triclinic C20H14MnS10 [P-1] by r2SCAN+rVV10 → cell volume (Z = 1) 585.8 Å³
tetragonal Ta5Pd2 [I4/mmm] by HSE → unit cell volume (14 atoms) 239.3 Å³
trigonal CaZnTeSe [P3m1] by r2SCAN+rVV10 → volume of the conventional unit cell 112.4 Å³, number of atoms in the cell 4
trigonal Al3Cl [P3m1] by r2SCAN+rVV10 → unit cell volume 78.00 Å³, number of formula units Z 1
AgPt [P4/nmm] by r²SCAN → unit cell volume (Z = 2) 64.66 Å³
monoclinic Ba2Ag2NpS5 [C2/m] by r2SCAN+rVV10 → volume of the conventional unit cell 501.0 Å³, number of atoms in the cell 20
trigonal ScTi3C2S2 [P3m1] by r²SCAN → unit cell volume (8 atoms) 104.7 Å³
Hf4N2AsSb [P-6m2] by DFT-LDA → volume of the conventional unit cell (8 atoms) 122.5 Å³
Ti2AlC MAX phase [P63/mmc] by SevenNet-0 (machine-learned potential) → conventional cell volume (8 atoms) 111.7 Å³
monoclinic Sc3Zr2TaN6 [C2/m] by r²SCAN → cell volume V (Z = 2) 273.4 Å³
rhombohedral CoCrO3 [R-3] by GGA-PBE → unit cell volume (hexagonal axes, 30 atoms) 274.8 Å³, volume per atom 9.160 Å³
HgTiTeO6 [P312] by r2SCAN+rVV10 → volume of the conventional unit cell 113.0 Å³, number of atoms in the cell 9
trigonal MgZnO2 [P3m1] by PET-OMat-S (machine-learned potential) → volume of the unit cell 98.54 Å³, number of atoms in the cell 8
tetragonal Sc5Fe4Cu [P4/mmm] by GGA-PBEsol → unit cell volume 150.0 Å³, number of atoms in the cell 10, volume per atom 15.00 Å³
rhombohedral lanthanum oxyfluoride [R-3m] by BLYP → unit cell volume (hexagonal axes, Z = 6) 303.0 Å³
tetragonal MgSc3Mn2 [P4/mmm] by HSE (remark: doubtful: it relaxed to a cell whose proportions differ from the given one's by over 8%) → volume of the unit cell (Z = 1) 130.1 Å³